We ran HSE06 + SOC on valence-band holes in biphosphammite (ammonium dihydrogen phosphate) (remark: The holes are so heavy that they may hop rather than move in bands, which the calculation assumes) and found that its Seebeck coefficient at 900 K and a carrier concentration of 1e+18 cm⁻³ is 878 μV/K, its Seebeck coefficient at 900 K and a carrier concentration of 1e+19 cm⁻³ is 679 μV/K, its Seebeck coefficient at 900 K and a carrier concentration of 1e+20 cm⁻³ is 481 μV/K and its Seebeck coefficient at 900 K and a carrier concentration of 1e+21 cm⁻³ is 281 μV/K. When holes in PbZr3O8 (I-42m) is calculated with HSE06 + SOC, the Seebeck coefficient at 900 K and a carrier concentration of 1e+18 cm⁻³ is 863 μV/K, the Seebeck coefficient at 900 K and a carrier concentration of 1e+19 cm⁻³ is 665 μV/K, the Seebeck coefficient at 900 K and a carrier concentration of 1e+20 cm⁻³ is 468 μV/K and the Seebeck coefficient at 900 K and a carrier concentration of 1e+21 cm⁻³ is 278 μV/K. We ran HSE06 + SOC on valence-band holes in Mg4SnGe (R-3m) and found that its Seebeck coefficient at 900 K and a carrier concentration of 1e+18 cm⁻³ is -78 μV/K, its Seebeck coefficient at 900 K and a carrier concentration of 1e+19 cm⁻³ is -32 μV/K, its Seebeck coefficient at 900 K and a carrier concentration of 1e+20 cm⁻³ is 168 μV/K and its Seebeck coefficient at 900 K and a carrier concentration of 1e+21 cm⁻³ is 91 μV/K. We ran r2SCAN + SOC on valence-band holes in AgAlP2S6 (C2) and found that its Seebeck coefficient at 900 K and a carrier concentration of 1e+18 cm⁻³ is 746 μV/K, its Seebeck coefficient at 900 K and a carrier concentration of 1e+19 cm⁻³ is 548 μV/K, its Seebeck coefficient at 900 K and a carrier concentration of 1e+20 cm⁻³ is 352 μV/K and its Seebeck coefficient at 900 K and a carrier concentration of 1e+21 cm⁻³ is 166 μV/K. When valence-band holes in valentinite (antimony(III) oxide) is calculated with HSE06 + SOC, the Seebeck coefficient at 900 K and a carrier concentration of 1e+18 cm⁻³ is 675 μV/K, the Seebeck coefficient at 900 K and a carrier concentration of 1e+19 cm⁻³ is 477 μV/K, the Seebeck coefficient at 900 K and a carrier concentration of 1e+20 cm⁻³ is 285 μV/K and the Seebeck coefficient at 900 K and a carrier concentration of 1e+21 cm⁻³ is 129 μV/K. When negative charge carriers (e⁻) in BaP3 (C2/m) is calculated with r2SCAN + SOC (remark: The undoped crystal's own electrons and holes change the coefficient by 10 μV/K or more up to 10¹⁹ per cm³ at 900 K, and the second set's often at heavier doping and lower temperature too. Those values hang on the gap, and on giving electrons and holes the same relaxation time. r2SCAN usually makes a gap too narrow. HSE06 gives these bands a gap of 1.16 eV), the Seebeck coefficient at 900 K and a carrier concentration of 1e+18 cm⁻³ is -345 μV/K, the Seebeck coefficient at 900 K and a carrier concentration of 1e+19 cm⁻³ is -374 μV/K, the Seebeck coefficient at 900 K and a carrier concentration of 1e+20 cm⁻³ is -194 μV/K and the Seebeck coefficient at 900 K and a carrier concentration of 1e+21 cm⁻³ is -60 μV/K. When holes in Cu2C3S3 (P-1) is calculated with r2SCAN + SOC (remark: The undoped crystal's own electrons and holes change the coefficient by 10 μV/K or more up to 10²¹ per cm³ at 300 K, up to 10²¹ at 600 K and up to 10²¹ at 900 K, and the second set's often at heavier doping and lower temperature too. Those values, of which some even have their sign reversed, hang on the overlap, and on giving electrons and holes the same relaxation time. r2SCAN can close a real gap. HSE06 gives these bands no gap), the Seebeck coefficient at 900 K and a carrier concentration of 1e+18 cm⁻³ is -35 μV/K, the Seebeck coefficient at 900 K and a carrier concentration of 1e+19 cm⁻³ is -35 μV/K, the Seebeck coefficient at 900 K and a carrier concentration of 1e+20 cm⁻³ is -34 μV/K and the Seebeck coefficient at 900 K and a carrier concentration of 1e+21 cm⁻³ is -17 μV/K. We ran r2SCAN + SOC on holes in LaYCu2O2Te2 (P4mm) and found that its Seebeck coefficient at 900 K and a carrier concentration of 1e+18 cm⁻³ is 648 μV/K, its Seebeck coefficient at 900 K and a carrier concentration of 1e+19 cm⁻³ is 453 μV/K, its Seebeck coefficient at 900 K and a carrier concentration of 1e+20 cm⁻³ is 267 μV/K and its Seebeck coefficient at 900 K and a carrier concentration of 1e+21 cm⁻³ is 120 μV/K.